Simulation summary

NiSi (Fm-3m) by DFT (PBEsol) => conventional cell volume (Z = 4) 102.8 Å³
NbNiSi (F-43m) by PET-OMat-S (machine-learned potential) => volume of the unit cell 182.7 Å³, number of atoms in the cell 12
Ga4AlB3Sb8 (Pmm2) by PET-OMat-S (machine-learned potential) => cell volume (16 atoms) 405.0 Å³
Y2MgPtW2O12 (P2_1) by r2SCAN meta-GGA => unit cell volume 422.6 Å³, number of atoms in the cell 36
V2CrSi6 (C222) by r2SCAN meta-GGA => unit cell volume (18 atoms) 219.6 Å³
NbS (P-6m2) by r2SCAN meta-GGA => cell volume V (Z = 1) 31.26 Å³
PtNiAl2 (Fm-3m) by PET-OMat-S (machine-learned potential) => cell volume (16 atoms) 215.4 Å³
Ta3NbZn4 (I4mm) by HSE06 hybrid DFT => unit cell volume 271.5 Å³, number of atoms in the cell 16
hexagonal close-packed Ir by RPBE => unit cell volume (2 atoms) 29.58 Å³, volume per atom 14.79 Å³
Rh4Ag5 (I4/mmm) by DFT (PBEsol) => unit cell volume (Z = 2) 272.3 Å³
Mg5CdS6 (Cm) by r2SCANh => volume of the conventional unit cell 552.7 Å³, number of atoms in the cell 24
MgPd2Zn3 (P6/mmm) by rev-vdW-DF2 => unit cell volume 97.21 Å³, number of atoms in the cell 6
Sr2MgIrO6 (Fm-3m) by DFT-LDA => unit cell volume 469.8 Å³, number of atoms in the cell 40
Y2Ru3RhB4C2 (C222) by DFT (PBEsol) => volume of the conventional unit cell 291.1 Å³, number of atoms in the cell 24
In2GaTe2Se (Immm) by r2SCAN meta-GGA => unit cell volume 325.1 Å³, number of atoms in the cell 12
Mg11CdO12 (P4/mmm) by HSE06 hybrid DFT => conventional cell volume 233.0 Å³, number of formula units Z 1
LuPt2Al (Fm-3m) by HSE12s => unit-cell volume (16 atoms) 276.7 Å³, volume per atom 17.29 Å³
Mg4GeSe5 (I4/m) by WC => cell volume (20 atoms) 426.0 Å³, volume per atom 21.30 Å³
Fr2CsK3Br6 (C2/m) by r2SCAN meta-GGA => conventional cell volume 1032 Å³, number of atoms in the cell 24
Bi2Sb4Te9 (C2/m) by PBE+D3(BJ) => conventional cell volume (Z = 2) 966.2 Å³, volume per atom 32.21 Å³
SnGe3 (P-4m2) by GFN1-xTB (tight binding) => cell volume V 104.3 Å³, number of formula units Z 1
Cs5Na4Ce3F18 (P2_1) by r2SCAN+U => unit cell volume (Z = 2) 1157 Å³, volume per atom 19.28 Å³
white tin (Sn) by MS2 => cell volume (4 atoms) 106.5 Å³
NiFe3O5F (C2) by r2SCAN+U => unit-cell volume 410.0 Å³, number of formula units Z 4
WNiRu3 (Cm) by PET-OMat-S (machine-learned potential) => volume of the conventional unit cell (Z = 2) 137.2 Å³
Hf4Nb4AlIn (Cmmm) by HSE06 hybrid DFT => cell volume V (20 atoms) 395.4 Å³
Nb2Pt2Ag5Pd3 (Cm) by r2SCAN meta-GGA => unit-cell volume 389.6 Å³, number of atoms in the cell 24
CoNi3Al4 (P4/mmm) by rVV10 => volume of the unit cell 96.89 Å³, number of formula units Z 1
Rh4AgCu (Amm2) by HISS => unit cell volume (Z = 2) 166.4 Å³
Ag5InO4 (P2/m) by SevenNet-l3i5 (machine-learned potential) (remark: doubtful: it relaxed to a cell whose proportions differ from the given one's by over 8%) => conventional cell volume 147.3 Å³, number of formula units Z 1, volume per atom 14.73 Å³
YHfNi2Al4 (Amm2) by r2SCAN meta-GGA => unit cell volume 261.4 Å³, number of atoms in the cell 16
A15 Ta3Sb by r2SCAN meta-GGA => volume of the unit cell 146.3 Å³, number of atoms in the cell 8